DFT results

cubic Cu-Co-Al compound CuCoAl2 (Fm-3m)
functional: DFT-LDA
volume of the unit cell: 186.0 Å³
number of atoms in the cell: 16

BaSnGe (P2/c)
functional: DFT (PBEsol)
volume of the unit cell: 370.6 Å³
number of atoms in the cell: 12

rhombohedral PtCo3SiS2 (R-3m)
functional: DFT (PBEsol)
volume of the unit cell (hexagonal axes, 21 atoms): 275.9 Å³

tetragonal BaMgPF (P4/nmm)
functional: DFT-LDA
volume of the unit cell: 166.9 Å³
number of atoms in the cell: 8

monoclinic ordered Zn0.5Cd0.5Sb2 (Pc)
functional: HSE06 hybrid DFT
volume of the unit cell: 404.1 Å³
number of atoms in the cell: 12

trigonal NaLi2LaP2 (sodium lithium lanthanum phosphide) (P-3m1)
functional: LDA+SOC
volume of the unit cell (Z = 1): 108.1 Å³

Na3Hg2 (P42/mnm)
functional: DFT (PBE)
volume of the unit cell (20 atoms): 577.0 Å³

monoclinic Cs3RbBr8 (cesium rubidium bromide) (Cm)
functional: DFT (PBEsol)
volume of the unit cell: 1042 Å³
number of formula units Z: 2

triclinic SbCl2Br (P1)
functional: DFT-LDA
volume of the unit cell (Z = 1): 117.6 Å³

orthorhombic HoCrB4 (holmium chromium boride) (Cmmm)
functional: DFT (PBE)
volume of the unit cell (24 atoms): 232.3 Å³

CaMg4Zr (P-6m2)
functional: revPBE
volume of the unit cell: 307.6 Å³
number of atoms in the cell: 12

tetragonal Sc2ZrSi2 (scandium zirconium silicide) (P4/mbm)
functional: r2SCAN meta-GGA
volume of the unit cell: 191.6 Å³
number of atoms in the cell: 10

monoclinic La4GeN3 (P2_1/m)
functional: r2SCAN meta-GGA
volume of the unit cell (Z = 2): 339.5 Å³
volume per atom: 21.22 Å³

monoclinic K2Rh2NpSe6 (potassium rhodium neptunium selenide) (C2/m)
functional: r²SCAN+rVV10
volume of the unit cell: 563.4 Å³
number of atoms in the cell: 22

orthorhombic CsTbMgTe3 (cesium terbium magnesium telluride) (Cmcm)
functional: r²SCAN+rVV10
volume of the unit cell: 891.8 Å³
number of atoms in the cell: 24
volume per atom: 37.16 Å³

monoclinic AgCuGeSe3 (Cm)
functional: DFT (PBE)
volume of the unit cell: 292.7 Å³
number of formula units Z: 2

monoclinic TaMoS4 (tantalum molybdenum sulfide) (Cm)
functional: PBE+D3(BJ)
volume of the unit cell: 213.4 Å³
number of atoms in the cell: 12

Cd5STe4 (R3m)
functional: r2SCAN meta-GGA
volume of the unit cell (hexagonal axes): 995.2 Å³
number of atoms in the cell: 30

orthorhombic Mg-Ag compound MgAg3 (Pmmn)
functional: EAM (force field)
volume of the unit cell: 146.1 Å³
number of formula units Z: 2

4H-Ge (P63/mmc)
functional: PET-MAD-S 1.6 (machine-learned potential)
volume of the unit cell (8 atoms): 184.1 Å³
volume per atom: 23.02 Å³

rhombohedral Rh-Pt-Al compound RhPt2Al4 (R-3m)
functional: PET-OMat-S (machine-learned potential)
volume of the unit cell (hexagonal axes, Z = 3): 323.7 Å³

CdAlSbTe (R3m)
functional: HSE06+D3
volume of the unit cell (hexagonal axes): 365.4 Å³
number of formula units Z: 3
volume per atom: 30.45 Å³

rhombohedral BaAl2TiO6 (barium aluminum titanium oxide) (R32)
functional: MACE-MPA-0 (machine-learned potential)
volume of the unit cell (hexagonal axes, 30 atoms): 337.4 Å³

rhombohedral Zn-Al compound ZnAl (R-3m)
functional: DFT (PBEsol)
volume of the unit cell (hexagonal axes): 182.9 Å³
number of formula units Z: 6